Computed values

4H-silicon carbide, vacancy-assisted diffusion of substitutional bismuth on silicon sites, singly positive, unpaired electrons: 2 by r2SCAN => max. E_TS over solute jumps 5.03 eV